HSE predicts that the (2-21) surface of Na4SnO4 (P-1) (ending in NaO (out of Na4SnO4) over Na3SnO3 (out of Na4SnO4) and Na4SnO4, from the bulk band edges) has a surface ionization potential of 5.77 eV.

r²SCAN gives Ni6 Si1 Sn1 (P4/mmm, No. 123) a 3p orbital population per Si atom (occupied states) of 3.0 and a normalized first moment of the occupied Si 3p projected density of states about E_F of -5.04 eV.

r²SCAN predicts that Ga4 Mo1 Ru5 (P4/mmm, No. 123) has a spectral reflectance R(λ) at 450 nm of 48 %, a spectral reflectance R(λ) at 550 nm of 51 %, a spectral reflectance R(λ) at 633 nm of 50 % and a spectral reflectance R(λ) at 650 nm of 49 %.

r2SCAN+rVV10 gives amorphous As12Te88 (remark: a learned potential made the glass) a mass density of 5.657 g/cm3, a tensile modulus of 18.780 GPa, an average atomic coordination of 2.323, an average bond length of 2.791 Å and a formation energy E_f of 0.127 eV/atom.

r²SCAN predicts that Ag1 Ba2 Pt1 (P2₁/m, No. 11) has an optical absorption per unit volume of a small spherical particle in water between 400 and 700 nm of 21 μm²/μm³ and an optical absorption per unit volume of a small spherical particle in water between 700 and 1350 nm of 9.1 μm²/μm³.

SevenNet-l3i5 (machine-learned potential) predicts that WAl3 (Pm-3m) has a lowest optical-branch frequency at the BZ center (negative for an imaginary mode) of 165.8 cm⁻¹.

HSE predicts that Al on C's site in C (Fd-3m) has a magnetic moment (q = +1) of 2 Bohr magnetons, a magnetic moment (q = 0) of 1 Bohr magnetons and a magnetic moment (q = -1) of 0 Bohr magnetons.

PBE0 predicts that Er2 O12 W3 (Ia3̄d, No. 230) has a volume per atom of 19.0 A^3/atom.

r2SCAN shifted to the HSE06 gap predicts that bismuth pyrotitanate (C2/m, No. 12) has a static refractive index n(0) of 2.22, an ε_inf of 4.94, an index of refraction at 589 nm of 2.30, a birefringence Δn at long wavelengths of 0.041, a birefringence at 589 nm of 0.052 and a V_d of 21.

HSE predicts that SbCl3 (Pnma) has a calculated electronic band gap of 4.51 eV.

r²SCAN gives As1 Ge1 Ir2 Sr1 (I4mm, No. 107) a stiffness matrix element C11 of 208 GPa, a stiffness matrix element C12 of 81.4 GPa, a stiffness matrix element C13 of 55.0 GPa, a stiffness matrix element C33 of 64.7 GPa, a stiffness matrix element C44 of 27.7 GPa and a stiffness matrix element C66 of 93.9 GPa.

MACE-MPA-0 (machine-learned potential) gives Zn3GeO (Pm-3m) a ΔH_f of -0.22 eV/atom.

r2SCAN+rVV10 with HSE06 band edges predicts that Sb on Sn's site in α-SnSe (Pnma) (remark: further charges may be stable) has a donor level (0/+1) above E_v of 1.04 eV and a donor level (0/+1) below E_c of 0.00 eV.

PET-OMat-S (machine-learned potential) gives Mn1 Mo2 Ti1 (F4̄3m, No. 216) a lowest optical-branch frequency at the BZ center (negative for an imaginary mode) of 218.3 cm⁻¹.

r2SCAN+rVV10 gives P4̄m2 InGaP₂(100) [zincblende (110)] covered by P4/nmm LaCuOS(102) a work of separation of 0.951 J m⁻², a shortest nearest-neighbor distance across the interface of 2.20 Å and a dipole-induced potential shift at the interface of -0.938 eV.

DFT-LDA gives Au2 Mg1 Sc3 (P4/mmm, No. 123) a density of states N(E) averaged over approximately E_F ± 0.4 eV of 0.979 states/eV per atom.

r2SCAN+U shifted to the HSE06 gap predicts that F6 In2 Na1 V1 (R3̄m, No. 166) has a direct-transition absorption onset at α = 1 × 10⁴ cm⁻¹ of 4.34 eV, a calculated blueshift of the absorption onset from the bandgap of 1.06 eV, a direct-transition absorption onset at α = 10 × 10⁴ cm⁻¹ of 5.29 eV, a direct optical absorption coefficient α at λ = 589 nm of 0.00 per μm and an ideal solar cell efficiency η (thickness L = 0.5 μm, direct absorption) of 0.1 %.

HSE predicts that Ag14Hg7RuSi6O28 (C2) has a calculated electronic band gap of 0.00 eV.

r2SCAN+U gives Mg15 Ni14 O32 (R32, No. 155) a total magnetic moment per atom of 0.10 Bohr magnetons per atom.

r2SCAN+U gives NaPb2PuCl8 (P2/m) an electric field gradient (EFG) V_zz at sodium nuclei of 0.29 ×10²¹ V/m², an EFG asymmetry parameter η at the Na site of 0.16, a magnitude of C_Q(Na) of 0.719 MHz, a position of the highest-frequency peak in the sodium NQR spectrum of 0.361 MHz, an electric field gradient (EFG) V_zz at lead nuclei of -7.44 ×10²¹ V/m² and an EFG asymmetry parameter η at the Pb site of 0.41.

r²SCAN gives zinc metagermanate ilmenite a position of the strongest Raman peak of 708 cm⁻¹, an area % of the strongest Raman peak of 61, an absolute Raman efficiency of the dominant peak of 120 ×10⁻⁹ per cm per sr, a total Raman scattering efficiency S of 190 ×10⁻⁹ per cm per sr and a directionally averaged high-frequency permittivity of 4.01.

r²SCAN gives Ba3 Ga2 N4 (Pnna, No. 52) an electron effective mass m_e* along the b direction of 0.30 m₀, a m_e*[001] of 0.42 m₀ and an electron effective mass m_e* along the a direction of 0.71 m₀.

r²SCAN predicts that B2 Fe3 Sc1 (P6/mmm, No. 191) (remark: metallic, and in good metals electrons carry most of the heat) has a K/G of 2.07, a speed of longitudinal sound waves of 7.29 km s⁻¹, a transverse sound velocity of 3.95 km s⁻¹, an average sound speed v_avg of 4.41 km s⁻¹, a Debye temperature (Θ_D) of 596 K and a minimum lattice thermal conductivity of 1.7 W/m-K.

r2SCAN+rVV10 and r2SCAN gives Ca2ZrSe4 (Pbam) a ν of the strongest IR band of 188 cm⁻¹, an I_IR of the strongest band of 725 km/mol, a sum of infrared (IR) band intensities of 3137 km/mol and a highest polar LO phonon frequency of 270 cm⁻¹.

GGA-PBEsol gives alpha-tungsten monoboride (I4₁/amd, No. 141) (+1% biaxial strain in (110), no Poisson relaxation) a density of states N(E) averaged over approximately E_F ± 0.2 eV of 0.307 states/eV per atom, a strain energy per atom of 5.378 meV/atom and an avg. in-plane stress (+ = tension) of 8.363 GPa.

Stillinger-Weber (force field) predicts that Hg4 S1 Se2 Te1 (P4̄m2, No. 115) has a lowest optical-branch frequency at the BZ center (negative for an imaginary mode) of 41.34 cm⁻¹.

TM gives the (110) face of Ni1 P1 S1 (P2₁/c, No. 14) (7.7 Å thick film) a density of states N(E) averaged over approximately E_F ± 0.2 eV of 0.443 states/eV per atom.

r2SCAN+rVV10 shifted to the HSE06 gap gives Br6 K2 Li1 Sb1 (R3̄, No. 148) a static refractive index n(0) of 2.04, an ε_inf of 4.15, an index of refraction at 589 nm of 2.15, a birefringence Δn at long wavelengths of 0.020, a birefringence at 589 nm of 0.013 and a V_d of 11.

r²SCAN predicts that As2 Cu3 K1 Zn1 (P2/m, No. 10) has a total magnetic moment per atom of 0.00 Bohr magnetons per atom.

GGA-PBEsol gives Cu2 Zn3 (P3̄m1, No. 164) a calculated electronic band gap of 0.00 eV.

r²SCAN gives Mo1 Ru1 V3 (C2/m, No. 12) a 3d orbital population per V atom (occupied states) of 3.9, a normalized first moment of the occupied V 3d projected density of states about E_F of -2.01 eV, a 4d orbital population per Mo atom (occupied states) of 5.4, a normalized first moment of the occupied Mo 4d projected density of states about E_F of -2.55 eV, a 4d orbital population per Ru atom (occupied states) of 7.3 and a normalized first moment of the occupied Ru 4d projected density of states about E_F of -3.29 eV.

r²SCAN predicts that Au1 Pd3 (I4/mmm, No. 139) has a L* (CIELAB colour) of 85, an a* of 0.00, a CIELAB b* of 5 and a chroma in the CIE L*a*b* colour space of 5.